Dy4Se7 (space group P-4m2) by DFT-r2SCAN (remark: 4f moments left out) => magnetic moment per formula unit 0.00 μB
HfMnRhFe (space group P-42m) by DFT-r2SCAN (remark: another spin order may be lower) => magnetic moment per formula unit 5.80 μB